Computed values

Crystal; Symmetry; Case; Functional; Remark; Result
Ni0.625Cr0.375O; Fm-3m, no. 225; disordered solid solution; r2SCAN+U; The cell didn't keep the structure that is given, since it was strained by 9%, so its values are those of a distorted form; "ΔH_mix 56.6 meV/atom; ΔH_mix/[x(1 − x)] 0.483 eV per shared site; calculated density 6.01 g/cm3"
NiW0.375Mo0.625O4; P2/c; random alloy; r2SCAN+U; -; "ΔH_mix -0.2 meV/atom; ΔH_mix/[x(1 − x)] -0.006 eV per shared site; net spin magnetization 0.00 μB per atom; calculated density 6.54 g/cm3; excess volume relative to Vegard's law -0.1 %"
Cu2MgSiSe1.5S2.5; Pmn21, no. 31; disordered solid solution; r2SCAN; -; "ΔH_mix 6.7 meV/atom; ΔH_mix/[x(1 − x)] 0.058 eV per shared site; calculated density 3.96 g/cm3; excess volume relative to Vegard's law -0.1 %"
Ni0.75Cu0.25WO4; P2/c, no. 13; disordered solid solution; r2SCAN+U; -; "ΔH_mix 5.8 meV/atom; ΔH_mix/[x(1 − x)] 0.187 eV per shared site; net spin magnetization 0.00 μB per atom; calculated density 7.92 g/cm3; excess volume relative to Vegard's law -0.8 %"